First-principles data

Crystal & Symmetry & Case & Method & Remark & Result \\
\hline
CrCoRuAl & F-43m & - & DFT (r2SCAN) & - & enthalpy of formation -0.29 eV per atom \\
InAlN2 & I-42d & C on N's site & r²SCAN with HSE06 band edges & - & PL FWHM (300 K, hole capture, initial charge -1) 0.40 eV \\
SrMoO$_{4}$ & P2$_{1}$/c & - & DFT (r2SCAN) & - & absolute value of eQV_zz/h at the molybdenum nucleus 3.91 MHz; highest ν$_{NQR}$(Mo) 1.05 MHz \\
Sc$_{3}$Pd$_{2}$Au$_{3}$ & P-62m & - & DFT (r2SCAN) & - & Bader volume averaged over Sc sites 10.6 Å^3; Bader volume averaged over Pd sites 21.2 Å^3; Bader volume averaged over Au sites 24.2 Å^3 \\
Sc$_{3}$Te$_{2}$S$_{2}$ & C2/m & - & r²SCAN+rVV10 & - & density 4.58 g/cc; ΔE vs. competing phases 49 meV per atom; crystal binding energy relative to isolated atoms 5.19 eV per atom; density of states at the Fermi level 0.29 per eV per atom \\
Ca2AgTaO6 & P21/m & electrons & r²SCAN + SOC & The undoped crystal's own electrons and holes change the coefficient by 10 μV/K or more up to 10¹⁸ per cm³ at 600 K and up to 10¹⁹ at 900 K, and the second set's often at heavier doping and lower temperature too. Those values hang on the gap, and on giving electrons and holes the same relaxation time. r2SCAN usually makes a gap too narrow. HSE06 gives these bands a gap of 1.67 eV & peak relaxation-time-normalized power factor at room temperature 6.9 ×10¹⁰ W/(m K² s); peak relaxation-time-normalized power factor at 600 K 20 ×10¹⁰ W/(m K² s); peak relaxation-time-normalized power factor at 900 K 30 ×10¹⁰ W/(m K² s) \\
C4H6O6Zn & P21/c & holes & r²SCAN + SOC & - & thermopower S with 1e+18 carriers/cm³ at room temperature 814 μV K⁻¹; thermopower S with 1e+19 carriers/cm³ at room temperature 615 μV K⁻¹; thermopower S with 1e+20 carriers/cm³ at room temperature 417 μV K⁻¹; thermopower S with 1e+21 carriers/cm³ at room temperature 217 μV K⁻¹ \\
Cu(001) on Si2N2O(010) (sinoite structure) & - & - & r²SCAN+rVV10 & this method failed its lab check & work of separation 1.84 J/m2; work of adhesion (lesser of the work of separation and twice the metal surface energy) 1.84 J/m2; wetting angle θ 95 deg \\
Sr$_{2}$MgAu$_{3}$Sn$_{4}$ & P-4m2 & - & DFT (r2SCAN) & - & DOS at E$_{F}$ 0.35 per eV per atom \\
VNiRh$_{6}$ & I4/mmm & - & DFT (r2SCAN) & - & absorption cross section per unit volume of a small sphere in water from 400 to 700 nm 6.3 μm²/μm³; absorption cross section per unit volume of a small sphere in water from 700 to 1350 nm 1.7 μm²/μm³ \\
BaCu$_{2}$P$_{4}$ & Fddd & - & PET-OMAD-S (machine-learned potential) & - & atomic volume 18.3 Å^3/atom \\
monoclinic AlNbO$_{4}$ & C2/m & calculated at 600 K & DFT (r2SCAN) & - & median phonon MFP for thermal transport 29 nm; thermal-conductivity-weighted median phonon group velocity 4.0 km/s; median lifetime of heat-carrying phonons 5.9 ps \\
YFeAl$_{5}$ & P4/mmm & - & DFT (r2SCAN) & - & Curie-Weiss temperature θ$_{CW}$ -401 K; spin-wave bandwidth 404 meV \\
SrCaAl$_{4}$O$_{8}$ & Imm2 & - & DFT (r2SCAN) & - & m$_{e}$* 0.43 m_0 \\
MgCd$_{2}$ZnO$_{4}$ & Imma & - & r²SCAN shifted to the HSE06 gap & - & static refractive index n(0) 2.09; ε$_{∞}$ 4.36; n at 589 nm 2.17; long-wavelength refractive-index anisotropy 0.012; refractive-index anisotropy at 589 nm 0.013; photon energy hν at the 1 per micron onset of direct absorption 3.23 eV \\
BiGaIr2S6 (bismuth gallium iridium sulfide) & #11 & missing sulfur atom (V_S), site 2e at 0.05 0.25 0.8, in the growth that favours it most & r²SCAN with HSE06 band edges & further charges may be stable & formation energy in the +1 charge state with the Fermi level at the valence band maximum 1.23 eV; formation energy in the 0 charge state with the Fermi level at the valence band maximum 1.11 eV; formation energy in the -2 charge state with the Fermi level at the valence band maximum 2.91 eV \\
rhombohedral Bi2Te3 & R-3m & Bi on Te's site, site 6c at 0 0 0.21, in the growth that favours it most & r²SCAN+rVV10 with HSE06 band edges & - & formation energy (E$_{F}$ = E$_{g}$/2) 0.27 eV \\
C$_{5}$H$_{4}$O$_{3}$N$_{2}$S$_{2}$ & P-1 & - & r²SCAN+rVV10 & - & calculated band gap E$_{g}$ 2.28 eV \\
AgBSe$_{2}$ & P-1 & - & r²SCAN+rVV10 & - & vibrational contribution to the free energy at 50 K 42 meV per atom; vibrational contribution to the free energy at 100 K 36 meV per atom; vibrational contribution to the free energy at 200 K 13 meV per atom; vibrational contribution to the free energy at 298 K -20 meV per atom; vibrational contribution to the free energy at 600 K -160 meV per atom; vibrational contribution to the free energy at 1000 K -403 meV per atom \\
Y$_{6}$FeGa$_{2}$ & P-62m & - & DFT (r2SCAN) & - & shear elastic modulus 27.4 GPa; E-modulus 70.7 GPa; Poisson ratio 0.29; density 5.18 g/cc; K 56.5 GPa; universal elastic anisotropy index 0.54 \\
Ti6MoAl & R-3m & - & DFT (r2SCAN) & - & average QTAIM charge of Ti 0.63 e; average QTAIM charge of Mo -2.35 e; average QTAIM charge of Al -1.41 e \\
CsLuCdTe3 & Cmcm & holes & HSE06 + SOC & - & thermopower S with 1e+18 carriers/cm³ at 900 K 574 μV K⁻¹; thermopower S with 1e+19 carriers/cm³ at 900 K 377 μV K⁻¹; thermopower S with 1e+20 carriers/cm³ at 900 K 193 μV K⁻¹; thermopower S with 1e+21 carriers/cm³ at 900 K 59 μV K⁻¹ \\
NiCu$_{2}$ & C2/m & - & DFT (r2SCAN) & - & intraband plasma frequency 4.99 eV; Fermi velocity v$_{F}$ (rms) 4.51 ×10⁵ m/s; bulk resistivity × electron mean free path 9.83 ×10⁻¹⁶ Ω m²; smallest intraband plasma frequency 4.17 eV; ħω_p (max) 5.86 eV; resistivity scaling figure of merit ρλ for the best axis 7.01 ×10⁻¹⁶ Ω m² \\
Rb2Cr2UTe6 & C2/m & - & r²SCAN+rVV10 & - & chromium site moment 3.21 μ_B; uranium site moment 2.20 μ_B \\